First-principles data

We ran DFT (PBEsol) on baddeleyite-type NbNO and found that its volume of the unit cell is 126.5 Å³, its number of formula units Z is 4 and its volume per atom is 10.54 Å³.
We ran r2SCAN meta-GGA on Rb2PtC2 (P-3m1) and found that its volume of the unit cell (Z = 1) is 131.3 Å³ and its volume per atom is 26.27 Å³.
We ran r2SCAN meta-GGA on tetragonal Co₅Ge₂Si₃ (No. 123) (remark: doubtful) and found that its volume of the unit cell is 111.6 Å³ and its number of formula units Z is 1.
When monoclinic WPt₂Al₄ (No. 12) is calculated with OFR2, the volume of the unit cell is 217.0 Å³, the number of atoms in the cell is 14 and the volume per atom is 15.50 Å³.
When orthorhombic DyCrSn (No. 62) is calculated with DFT (PBE), the volume of the unit cell (Z = 4) is 277.6 Å³.
When orthorhombic LaS₂ (No. 28) is calculated with DFT (PBEsol), the volume of the unit cell (12 atoms) is 264.4 Å³.
We ran PET-MAD-S 1.6 (machine-learned potential) on tetragonal TeSe₂ (No. 92) and found that its volume of the unit cell is 372.9 Å³ and its number of formula units Z is 4.
When CsYCdSe3 (Cmcm) is calculated with MS2, the volume of the unit cell (Z = 4) is 761.8 Å³.
We ran DFT (PBE) on monoclinic Ru₂PtCoSi₄ (No. 6) and found that its volume of the unit cell (Z = 1) is 108.1 Å³.
When trigonal YCrNpO₆ (No. 163) is calculated with r²SCAN+U, the volume of the unit cell (18 atoms) is 235.1 Å³.
When trigonal ZrW₂O₈ (No. 164) is calculated with HSE06+D3, the volume of the unit cell (11 atoms) is 185.3 Å³ and the volume per atom is 16.84 Å³.
When Na2ZnCl4 (I-4) is calculated with r²SCAN+rVV10, the volume of the unit cell (Z = 2) is 383.6 Å³.
We ran r2SCAN meta-GGA on tetragonal Ru₂IrNi₂Al₅ (No. 99) and found that its volume of the unit cell is 127.2 Å³ and its number of formula units Z is 1.
When trigonal Cd₂HgZn₃Se₆ (No. 156) is calculated with r²SCAN+SOC, the volume of the unit cell is 308.8 Å³ and the number of formula units Z is 1.
When LiCl (P63mc) is calculated with r2SCAN meta-GGA, the volume of the unit cell (4 atoms) is 81.80 Å³.
When orthorhombic La₂(SeO₃)₃ (No. 62) is calculated with r2SCAN meta-GGA, the volume of the unit cell (Z = 4) is 862.4 Å³ and the volume per atom is 15.40 Å³.
When MoSi (P213) is calculated with DFT (PBE), the volume of the unit cell (Z = 4) is 116.1 Å³ and the volume per atom is 14.51 Å³.
We ran rev-vdW-DF2 on cubic SiCl₄ (No. 217) (remark: doubtful: two programs disagree under rev-vdW-DF2) and found that its volume of the unit cell is 321.4 Å³ and its number of formula units Z is 2.
We ran r2SCAN meta-GGA on Mn3Pd3Pt2 (Cmmm) and found that its volume of the unit cell is 236.8 Å³, its number of formula units Z is 2 and its volume per atom is 14.80 Å³.
When trigonal TiHfS₃Se (No. 156) is calculated with vdW-DF-cx, the volume of the unit cell (6 atoms) is 124.7 Å³.
We ran mBEEF on orthorhombic Rb₂Li₂TeSe (No. 74) and found that its volume of the unit cell (24 atoms) is 711.7 Å³.
When rhombohedral TmOF (No. 166) is calculated with r2SCAN meta-GGA, the volume of the unit cell (hexagonal axes) is 222.5 Å³ and the number of formula units Z is 6.
We ran r2SCAN meta-GGA on monoclinic Ce₄N₂SCl (No. 10) and found that its volume of the unit cell (8 atoms) is 162.9 Å³ and its volume per atom is 20.36 Å³.
We ran DFT (PBEsol) on rhombohedral Sn₄SiGe₅ (No. 160) and found that its volume of the unit cell (hexagonal axes) is 813.3 Å³ and its number of formula units Z is 3.